DFT results

Within r2SCAN meta-GGA, Ca2Pt3Ga4Si [P-4m2, no. 115] is found to have an ε_2^inter(0.5 eV) of 71, an ε_2^inter(0.75 eV) of 45, an ε_2^inter(1 eV) of 40, an ε_2^inter(1.25 eV) of 26, an ε_2^inter(1.5 eV) of 17 and an ε_2^inter(2 eV) of 17.

ordered W0.5Mo0.5O2 [Pmc21, no. 26] was studied in r2SCAN+U, where its magnetization M equals 0.67 μB per atom.

The point defect Li_Mg in ordered Mg0.25Zn0.75Se [I-42m, no. 121] was studied in r2SCAN with HSE06 band edges (remark: further charges may be stable), where its FWHM at room temperature of the luminescence from electron capture by a centre of charge 0 equals 0.41 eV.

N-type carriers in LiSi [I41/a, no. 88] was studied in r2SCAN+SOC (remark: The undoped crystal's own electrons and holes change the coefficient by 10 μV/K or more up to 10¹⁹ per cm³ at 300 K, up to 10²⁰ at 600 K and up to 10²⁰ at 900 K, and the second set's often at heavier doping and lower temperature too. Those values hang on the gap, and on giving electrons and holes the same relaxation time. r2SCAN usually makes a gap too narrow. HSE06 gives these bands a gap of 0.23 eV), where its maximum power factor per unit relaxation time (PF/τ) at room temperature equals 16 ×10¹⁰ W/(m K² s), its maximum power factor per unit relaxation time (PF/τ) at 600 K equals 44 ×10¹⁰ W/(m K² s) and its maximum power factor per unit relaxation time (PF/τ) at 900 K equals 70 ×10¹⁰ W/(m K² s).

Within r2SCAN meta-GGA, FeGaSn [I4mm, no. 107] is found to have a ΔH_f of 0.27 eV/atom.

Within r2SCAN with HSE06 band edges, the point defect N_O in Ca2Hf7O16 [R-3, no. 148] (site 6c at 0 0 0.43) (remark: further charges may be stable) is found to have a (3+/2+) triple donor level above the valence band of 0.97 eV, a (3+/2+) triple donor level below the conduction band of 5.01 eV, a (2+/+) double donor level above the valence band of 1.74 eV, a (2+/+) double donor level below the conduction band of 4.24 eV, a (+/-) transition level above the valence band of 1.92 eV and a (+/-) transition level below the conduction band of 4.06 eV.

Within r2SCAN+rVV10, Fe(110)/PdCoO2(01−11) is found to have an interfacial work of separation of 3.07 J m-2, an effective work of adhesion min(W_sep, 2γ_metal) of 3.07 J m-2, a contact angle θ of 85 deg and an interfacial distance of 1.33 angstrom.

Sc7Sn3N2 [Cmmm, no. 65] was studied in r2SCAN meta-GGA, where its mean atomic volume equals 18.6 A^3/atom.

Within r2SCAN meta-GGA, Ca3Y3ScS8 [R-3m, no. 166] is found to have a wavelength of the dip in R(λ) of 740 nm and a R at the reflectance dip of 2 %.

Within DFT (PBEsol), CaLa3Au2Si2 [P1, no. 1] is found to have a density of electronic states g(E) within roughly 0.4 eV on either side of the Fermi level of 0.804 states/eV per atom.

Within r2SCAN+SOC, electrons in LaGeBO5 [P31] is found to have a maximum power factor per unit relaxation time (PF/τ) at room temperature of 2.8 ×10¹⁰ W/(m K² s), a maximum power factor per unit relaxation time (PF/τ) at 600 K of 4.8 ×10¹⁰ W/(m K² s) and a maximum power factor per unit relaxation time (PF/τ) at 900 K of 5.0 ×10¹⁰ W/(m K² s).

Within r2SCAN shifted to the HSE06 gap, Li4Bi2O5 [P-1] is found to have a long-wavelength refractive index of 2.10, a high-frequency dielectric constant ε_∞ of 4.43, a refractive index n (λ = 589 nm) of 2.20, a long-wavelength Δn of 0.111, an optical birefringence at 589 nm of 0.132 and an Abbe value of 16.